* AlFO4Sr3 (#140): r²SCAN hole polaron binding energy (Fröhlich model) 324 meV, large-polaron binding energy for electrons 141 meV
* Ge3MgPt4Sr2 (#115): r²SCAN unscreened free-electron (Drude) plasma energy 4.39 eV, lowest unscreened intraband plasma energy over electric-field directions 3.66 eV, lowest bulk plasmon energy 14.11 eV, plasmonic figure of merit −ε′/ε″ at 633 nm 0.64, fraction of incident sunlight absorbed by an opaque specimen 39 %, fraction of daylight transmitted by a 10-nm-thick film 43 %
* Sr3Ir2Zn3 (Cmcm): r²SCAN E_form -0.4 eV atom⁻¹
* Co13Ga3 (#38): PBEsol+DMFT at 600 K with a fixed double counting share of the density of states projected onto magnetic ions at the poorer gap edge in dynamical mean-field theory (0 if there is no gap or a wide band sets it) 0.00 %
* B15CaK7O30Y2 (#155): r²SCAN formation energy relative to the convex hull 2 meV atom⁻¹, cohesive energy of the solid 6.27 eV atom⁻¹, density ρ 2.47 g cm⁻³
* P4Ru3 (#31): r2SCAN+rVV10 mean atomic volume 14 A^3/atom
* AsBe2P3Si2 (#5): r2SCANh ε(0) 10
* CN2O2V2 (#164): r²SCAN (remark: without LO-TO splitting) top zone-centre optical mode 2130 cm⁻¹